DFT results

DFT (r2SCAN) gives BaGaPt₂Zn (space group I4̄m2) a unscreened plasma energy of free electrons of 5.11 eV, a least unscreened plasma energy over polarisations of 4.50 eV, a lowest plasmon of 11.75 eV, a plasmonic quality −ε1/ε2 at 633 nm of 0.40, a sunlight absorbed by an opaque piece of 40 % and a daylight through a 10 nm film of 34 %.

DFT (r2SCAN) gives Sr2Mg5Ga3 (space group P-4m2) a unscreened plasma energy of free electrons of 4.67 eV, a least unscreened plasma energy over polarisations of 2.55 eV, a lowest plasmon of 11.25 eV, a plasmonic quality −ε1/ε2 at 633 nm of 0.17, a sunlight absorbed by an opaque piece of 35 % and a daylight through a 10 nm film of 19 %.

DFT (r2SCAN) predicts that Ca₂Ga₄IrPt₃ (space group P4̄m2) has a unscreened plasma energy of free electrons of 4.32 eV, a least unscreened plasma energy over polarisations of 3.71 eV, a lowest plasmon of 13.97 eV, a plasmonic quality −ε1/ε2 at 633 nm of 0.27, a sunlight absorbed by an opaque piece of 36 % and a daylight through a 10 nm film of 25 %.

DFT (r2SCAN) predicts that CoLa₂ (space group C2/m) has a unscreened plasma energy of free electrons of 2.82 eV, a least unscreened plasma energy over polarisations of 1.83 eV, a lowest plasmon of 11.16 eV, a sunlight absorbed by an opaque piece of 41 %, a daylight through a 10 nm film of 20 % and a width of hyperbolic range of 0.00 eV.

DFT (r2SCAN) predicts that TiCr2B2 (space group I4/mmm) has a unscreened plasma energy of free electrons of 4.82 eV, a least unscreened plasma energy over polarisations of 4.47 eV, a lowest plasmon of 21.89 eV, a sunlight absorbed by an opaque piece of 39 %, a daylight through a 10 nm film of 15 % and a width of hyperbolic range of 0.00 eV.

DFT (r2SCAN) predicts that Al₂Ca₃Si₂ (space group Immm) has a unscreened plasma energy of free electrons of 2.62 eV, a least unscreened plasma energy over polarisations of 0.96 eV, a lowest plasmon of 0.74 eV, an interband onset of 0.69 eV, a width of clear window above plasmon of 0.00 eV and a sunlight absorbed by an opaque piece of 58 %.

DFT (r2SCAN) predicts that InIrNb (space group P6̄2m) has a unscreened plasma energy of free electrons of 3.22 eV, a least unscreened plasma energy over polarisations of 2.34 eV, a lowest plasmon of 13.38 eV, a sunlight absorbed by an opaque piece of 45 %, a daylight through a 10 nm film of 13 % and a width of hyperbolic range of 0.00 eV.

DFT (r2SCAN) gives Ti5Mn3 (space group P4/mmm) a unscreened plasma energy of free electrons of 3.65 eV, a least unscreened plasma energy over polarisations of 2.44 eV, a lowest plasmon of 9.85 eV, a sunlight absorbed by an opaque piece of 44 %, a daylight through a 10 nm film of 18 % and a width of hyperbolic range of 0.00 eV.